Computed values

formula	symmetry	theory	result
RaGa2H6	R3m	PET-MAD-S 1.6 (machine-learned potential)	unit-cell volume (hexagonal axes) 474.4 Å³; number of atoms in the cell 27; volume per atom 17.57 Å³
MnFeTe2	P-4m2, No. 115	vdW-DF-cx	unit-cell volume 83.78 Å³; number of atoms in the cell 4; volume per atom 20.95 Å³